First-principles data

* NaAu (Cmcm): r²SCAN density 7.94 g/cm³, energy above competing phases 77 meV/atom, cohesive energy 2.52 eV/atom, states at Fermi level 0.19 per eV per atom